- WMo2Te6 (space group P3m1): HSE06 + SOC ratio of electrical conductivity to relaxation time at 600 K without doping 0.0015 ×10¹⁸ per Ω m s, ratio of electrical conductivity to relaxation time at 900 K without doping 0.041 ×10¹⁸ per Ω m s